Simulation summary

| formula | space group | case | method | remark | result | observed |
|---|---|---|---|---|---|---|
| tetragonal Ni-Al compound Ni8Al | I4/mmm | - | DFT-r2SCAN | - | reflectivity (450 nm) 62 %; reflectivity (550 nm) 66 %; reflectivity (633 nm) 65 %; reflectivity (650 nm) 65 % | - |
| hexagonal Pd-Au-Ga compound PdAuGa | P-62m | - | DFT-r2SCAN | - | abs. cross section per particle volume (small sphere in water, 400–700 nm) 15 μm²/μm³; abs. cross section per particle volume (small sphere in water, 700–1350 nm) 5.4 μm²/μm³ | - |
| CaB2O4 | I4/m | - | MACE-MPA-0 (machine-learned potential) | - | enthalpy of formation -2.73 eV/atom | CaB2O4 (orthorhombic, Pbcn): formation enthalpy -2031 kJ/mol |
| tetragonal Co-Ga-Al compound CoGa4Al | I4/mcm | - | DFT-r2SCAN | - | photon-energy span of the hyperbolic band 0.00 eV; C*_ab 1; color coordinate L* 83; CIELAB a* -1; b* (yellowness/blueness) 1; minimum plasma energy over polarizations 2.75 eV | - |
| tetragonal BeCN2 | I-42d | free holes | r2SCAN + spin-orbit coupling | - | absolute Seebeck coefficient S(T = 300 K) at doping level N = 1e+18 cm⁻³ 697 uV/K; absolute Seebeck coefficient S(T = 300 K) at doping level N = 1e+19 cm⁻³ 499 uV/K; absolute Seebeck coefficient S(T = 300 K) at doping level N = 1e+20 cm⁻³ 301 uV/K; absolute Seebeck coefficient S(T = 300 K) at doping level N = 1e+21 cm⁻³ 116 uV/K | - |
| orthorhombic Ca-Mg-Pt compound Ca3Mg4Pt4 | Immm | - | DFT-r2SCAN | - | CIELAB lightness 80; color coordinate a* 0.00; b* value 8; metric chroma C*_ab 8 | - |
| non-crystalline TaO (atomic ratio Ta:O = 28.6:71.4) | - | Cu at the Ta position, mean over sites | DFT-HSE06 | this method failed its lab check; a learned potential made the glass; the carrier often lies away from the defect | transition level ε(−/0) measured from the VBM 1.93 eV; transition level ε(−/0) measured down from the CBM 2.96 eV; transition level ε(2−/0) measured from the VBM 2.09 eV; transition level ε(2−/0) measured down from the CBM 2.79 eV; transition level ε(3−/0) measured from the VBM 1.94 eV; transition level ε(3−/0) measured down from the CBM 2.95 eV | - |
| film of Fm-3m NiSi2(111) on F-43m BAs(110) | - | - | r2SCAN+rVV10 | this method failed a lab check: work of separation | work of separation 1.69 J/m² | - |
| cubic potassium manganese hydride (K2MnH6) | Fm-3m | - | DFT-r2SCAN | - | polycrystalline shear modulus in the Voigt-Reuss-Hill approximation 9.81 GPa; E_VRH 24.80 GPa; C11 30.02 GPa; C12 11.21 GPa; C44 10.10 GPa; highest spin magnetic moment among all atomic sites 3.064 Bohr magnetons | - |
| orthorhombic La-Zn-Ga compound LaZn5Ga2 | Immm | - | HSE12s | - | electronic DOS in a window of about ±0.2 eV centered on the Fermi energy 0.247 states/eV per atom | - |
| inverse spinel MgGa2O4 | Imma | - | r2SCAN shifted to the HSE06 gap | - | static refractive index n(0) 1.82; high-frequency dielectric constant 3.32; index of refraction at 589 nm 1.85; birefringence Δn at long wavelengths 0.007; birefringence (λ = 589 nm) 0.007; Abbe coefficient 46 | MgGa2O4 (spinel, Fd-3m): refractive index 1.88 (single crystal, at 600 nm, ellipsometry) |
| monoclinic calcium lanthanum platinum oxide (CaLa2PtO6) | P21/c | - | DFT-r2SCAN | - | number of electrons in occupied 2p states per O atom 4.9; occupied O 2p band centre relative to the VBM -2.77 eV | - |